Calculated properties

GGA-PBE gives tetragonal NaB<sub>5</sub>C [No. 99] a volume of the unit cell (Z = 1) of 67.69 Å³.